Computed values

| Crystal | Symmetry | Method | E_f [eV per atom] |
|---|---|---|---|
| TaRh7 | Fm-3m | SCAN | -0.30 |